crystal & space group & system & functional & remark & result \\
\hline
rhodium metal (Rh) & P6$_3$/mmc & - & optB88-vdW & - & DOS near E$_F$ (about ±0.2 eV) 1.450 states/eV per atom; average Fermi velocity 4.246 10⁵ m/s \\
L12 TiPd$_3$ & - & +0.75% biaxial strain in the (111) plane & GGA-PBEsol & doubtful: the average over energy may be far from the value at the Fermi level itself, and can even change the other way & DOS near E$_F$ (about ±0.2 eV) 0.573 states/eV per atom \\
monoclinic cesium indium copper arsenide (Cs4InCuAs2) & C2/m, no. 12 & - & WC & - & DOS near E$_F$ (about ±0.2 eV) 0.819 states/eV per atom \\
Mg2ScSn & P4/mmm & - & BEEF-vdW & - & DOS near E$_F$ (about ±0.2 eV) 0.389 states/eV per atom; average Fermi velocity 6.239 10⁵ m/s; Voigt–Reuss–Hill shear modulus 41.23 GPa; E$_{Hill}$ 99.13 GPa; elastic constant C$_{11}$ 101.1 GPa; elastic constant C$_{12}$ 45.57 GPa \\
Au$_2$Cu$_3$NiGa$_2$ & Amm2 & on the lattice of Au2Cu3NiSn2 & r²SCAN+rVV10 & - & DOS near E$_F$ (about ±0.2 eV) 0.412 states/eV per atom \\
IrCu & I41/amd & - & r²SCAN & - & DOS near E$_F$ (about ±0.2 eV) 0.867 states/eV per atom; average Fermi velocity 3.125 10⁵ m/s; directionally averaged bare plasma frequency 4.758 eV; Drude ħω_p (ab-plane component) 5.033 eV; c-axis Drude plasma frequency 4.155 eV; orientation-averaged ρλ product 9.152 10⁻¹⁶ Ω m² \\
AgSn$_2$Sb & R$\bar{3}$m & (11$\bar{2}$0) slab, 6.3 Å film & SCAN+rVV10 & doubtful & DOS near E$_F$ (about ±0.2 eV) 0.505 states/eV per atom \\
Mn$_3$AsTe$_4$ & I$\bar{4}$2m & - & HSE06 & not the ground state & DOS near E$_F$ (about ±0.2 eV) 0.275 states/eV per atom; spin polarization ratio near the Fermi energy -99.33 %; maximum site-projected spin moment 4.491 μ_B \\
B2 TiRu & Pm-3m & -1.5% uniaxial strain along [111] & OFR2 & - & DOS near E$_F$ (about ±0.2 eV) 0.234 states/eV per atom; average Fermi velocity 7.267 10⁵ m/s; strain energy 2.861 meV/atom; axial stress under uniaxial loading (tensile positive) -3.913 GPa \\
Ru$_5$Ir$_4$ & I4/mmm & (100) slab, 16.1 Å film & r²SCAN & - & DOS near E$_F$ (about ±0.2 eV) 1.077 states/eV per atom \\
Mn$_2$PdNiSb$_2$ & R3m & - & LDA & - & DOS near E$_F$ (about ±0.2 eV) 0.256 states/eV per atom; spin polarization ratio near the Fermi energy 89.98 %; maximum site-projected spin moment 3.604 μ_B \\
NbNiAl$_2$ & P4/mmm & (110) slab, 8.0 Å film & GGA-PBEsol & - & DOS near E$_F$ (about ±0.2 eV) 0.542 states/eV per atom \\
ordered W$_{0.5}$Mo$_{0.5}$Ni & P4/mmm & - & GGA-PBEsol & - & DOS near E$_F$ (about ±0.2 eV) 1.032 states/eV per atom; Voigt–Reuss–Hill shear modulus 107.0 GPa; E$_{Hill}$ 283.6 GPa; elastic constant C$_{11}$ 486.0 GPa; elastic constant C$_{12}$ 131.0 GPa; elastic constant C$_{13}$ 214.6 GPa \\
PdNiSn & P21/m & (100) surface, 7.7 Å film & r²SCAN & - & DOS near E$_F$ (about ±0.2 eV) 0.609 states/eV per atom \\
UReB$_4$ & Cmmm & (010) slab, 4.6 Å film & r²SCAN & - & DOS near E$_F$ (about ±0.2 eV) 0.665 states/eV per atom \\
BaMgAg & P4/nmm & - & sX-LDA & - & DOS near E$_F$ (about ±0.2 eV) 0.716 states/eV per atom \\
Fe$_7$Co$_2$ & P$\bar{3}$m1 & (0001) slab, 7.3 Å film & r²SCAN & - & DOS near E$_F$ (about ±0.2 eV) 0.652 states/eV per atom; spin polarization ratio near the Fermi energy -52.42 %; maximum site-projected spin moment 3.061 μ_B \\
AlCu & P6/mmm & -2.4% uniaxial strain along [1-100] & TM & - & DOS near E$_F$ (about ±0.2 eV) 0.302 states/eV per atom; strain energy 3.674 meV/atom; axial stress under uniaxial loading (tensile positive) -3.369 GPa \\
WAlO$_4$ & Cmmm & +1.5% uniaxial strain along [010], other dimensions held & r²SCAN & - & DOS near E$_F$ (about ±0.2 eV) 0.167 states/eV per atom; strain energy 3.071 meV/atom; axial stress under uniaxial loading (tensile positive) 6.445 GPa \\
Ba2CaTaO6 & C2/m & - & r²SCAN & - & DOS near E$_F$ (about ±0.2 eV) 0.939 states/eV per atom \\
MgPdAuZn & - & slab model of the (110) surface, about 13 Å thick & HSE06 & - & DOS near E$_F$ (about ±0.2 eV) 0.335 states/eV per atom \\
HfTi2Cr2N5 & R3m & +0.8% biaxial strain in the (0001) plane & HSE12 & - & DOS near E$_F$ (about ±0.2 eV) 0.137 states/eV per atom; spin polarization ratio near the Fermi energy -18.34 %; maximum site-projected spin moment 2.618 μ_B; strain energy 2.328 meV/atom; average in-plane stress (tensile positive) 4.721 GPa \\
damiaoite (PtIn$_2$) & - & +1.5% shear strain between [110] and [001] & HSE06 & - & DOS near E$_F$ (about ±0.2 eV) 0.331 states/eV per atom; average Fermi velocity 13.18 10⁵ m/s; strain energy 0.631 meV/atom; σ$_{shear}$ 0.706 GPa \\
HfZr$_4$Hg & P4/mmm & - & LDA & - & DOS near E$_F$ (about ±0.2 eV) 1.003 states/eV per atom \\
Re2CoZn & P4mm & on the lattice of Mn2CoZn & PBEsol+SOC & - & DOS near E$_F$ (about ±0.2 eV) 0.918 states/eV per atom \\
CdYPd5AsP & P4mm & - & r²SCAN & - & DOS near E$_F$ (about ±0.2 eV) 0.249 states/eV per atom \\
Hf$_4$NbN$_4$ & I4/m & at 10 GPa & r²SCAN-L & - & DOS near E$_F$ (about ±0.2 eV) 0.306 states/eV per atom \\
Ti4RuAlN2 & P-6m2 & (11-20) surface, 5.9 Å film & HSE06 & - & DOS near E$_F$ (about ±0.2 eV) 0.386 states/eV per atom \\
dizirconium silicide (Zr$_2$Si) & I4/mmm & (100) slab, 3.9 Å film & GGA-PBEsol & - & DOS near E$_F$ (about ±0.2 eV) 1.390 states/eV per atom \\
Ta$_4$Nb$_3$ & P6/mmm & -2.4% biaxial strain in the (0001) plane & r²SCAN & - & DOS near E$_F$ (about ±0.2 eV) 0.777 states/eV per atom; strain energy 21.94 meV/atom; average in-plane stress (tensile positive) -8.960 GPa \\
Pt$_5$Ge & C2/m & - & HSE03 & - & DOS near E$_F$ (about ±0.2 eV) 0.662 states/eV per atom \\
Nb$_2$MoPt & Fm$\bar{3}$m & - & GGA-PBEsol & - & DOS near E$_F$ (about ±0.2 eV) 1.230 states/eV per atom; average Fermi velocity 3.475 10⁵ m/s; Voigt–Reuss–Hill shear modulus 48.90 GPa; E$_{Hill}$ 137.2 GPa; elastic constant C$_{11}$ 260.2 GPa; elastic constant C$_{12}$ 224.8 GPa \\